## CaGeF<sub>6</sub> [R-3, #148]
PBEsol, with HSE06's band energies results
acoustic scattering fraction of the p-type resistivity ρ<sub>ac</sub>/ρ (nearest 5%): 20 %
hole momentum relaxation time: 1 fs
μ<sub>h</sub> along c (tetragonal, trigonal or hexagonal): 0.0 cm2/V·s
full-matrix-element hole mobility along the axis where it is largest: 0.0 cm2/V·s
thermopower magnitude at a hole density of 10¹⁸ cm⁻³ from the same model: 880 μV/K
hole density-of-states effective mass (HSE06 bands): 37.97 m_0

## Cs<sub>3</sub>Ag<sub>3</sub>As<sub>2</sub> [R-3m, #166]
PBEsol, with HSE06's band energies results
acoustic scattering fraction of the p-type resistivity ρ<sub>ac</sub>/ρ (nearest 5%): 5 %
hole momentum relaxation time: 4 fs
μ<sub>h</sub> along c (tetragonal, trigonal or hexagonal): 5 cm2/V·s
full-matrix-element hole mobility along the axis where it is largest: 5 cm2/V·s
thermopower magnitude at a hole density of 10¹⁸ cm⁻³ from the same model: 620 μV/K
hole density-of-states effective mass (HSE06 bands): 4.27 m_0